First-principles data

the Ta-Ni-Ga compound Ta2Ni2Ga in No. 65 was studied in DFT (PBEsol), where its volume of the unit cell (Z = 2) equals 139.1 Å³. Within DFT (PBEsol), Zr3GeO8 in No. 121 is found to have a unit cell volume of 260.6 Å³ and a number of formula units Z of 2. Within r2SCAN meta-GGA, the Y-Ni compound Y3Ni in No. 12 is found to have a conventional cell volume (Z = 4) of 430.6 Å³. La4In2O (lanthanum indium oxide) in No. 139 was studied in r2SCAN meta-GGA, where its volume of the unit cell (14 atoms) equals 424.1 Å³. Within r2SCAN meta-GGA, Rh2TaIn in I4/mmm is found to have a cell volume (Z = 2) of 127.7 Å³. Within r2SCAN+rVV10, Na2LaGdTe4 (sodium lanthanum gadolinium telluride) in No. 166 is found to have a unit-cell volume (hexagonal axes) of 788.6 Å³ and a number of atoms in the cell of 24. the Y-Ag-Mg compound YAgMg in No. 189 was studied in PET-MAD-S 1.6 (machine-learned potential), where its volume of the conventional unit cell (9 atoms) equals 209.3 Å³. Within r2SCAN meta-GGA, ZnV2S4 (zinc vanadium sulfide) in No. 46 is found to have a unit cell volume of 502.0 Å³, a number of atoms in the cell of 28 and a volume per atom of 17.93 Å³. Within AM05, the Zr-Ni-Zn compound Zr2NiZn in No. 123 is found to have a cell volume (4 atoms) of 67.39 Å³. NiCoO(PO4) in No. 15 was studied in r2SCAN+U, where its conventional cell volume equals 337.6 Å³ and its number of formula units Z equals 4. Within PET-OMat-S (machine-learned potential), Os2O5 (osmium oxide) in No. 12 is found to have a unit cell volume of 187.2 Å³ and a number of formula units Z of 2. Ti2IrSi2 (titanium iridium silicide) in No. 71 was studied in LAK, where its volume of the conventional unit cell equals 149.5 Å³, its number of atoms in the cell equals 10 and its volume per atom equals 14.95 Å³. CuAl2O2S2 in No. 74 was studied in DFT (PBEsol), where its volume of the unit cell equals 360.9 Å³ and its number of atoms in the cell equals 28. Within DFT (PBEsol), Zn2SbNi3O8 in No. 166 (remark: not the ground state) is found to have a unit cell volume (hexagonal axes) of 443.8 Å³ and a number of formula units Z of 3. Within r2SCAN-L, AsNO in No. 24 is found to have a volume of the unit cell (12 atoms) of 178.5 Å³. NpSb2 in P4/nmm was studied in DFT-LDA (remark: not the ground state), where its cell volume equals 150.0 Å³ and its number of formula units Z equals 2.